Cu1 Lu1 O2 (R-3m) / SevenNet-l3i5 (machine-learned potential) / unit-cell volume (hexagonal axes): 174.4 Å³ / number of atoms in the cell: 12 / volume per atom: 14.53 Å³
Nb1 Ru3 Sn2 V1 (R3m) / r2SCAN / unit cell volume (hexagonal axes, Z = 3): 354.6 Å³ / volume per atom: 16.88 Å³
RbClO3 (R3m) / r2SCANh / unit cell volume (hexagonal axes, 15 atoms): 258.8 Å³
Hf1 Ru1 Sc1 (Pmmm) / MACE-MPA-0 (machine-learned potential) / cell volume (Z = 4): 225.0 Å³ / volume per atom: 18.75 Å³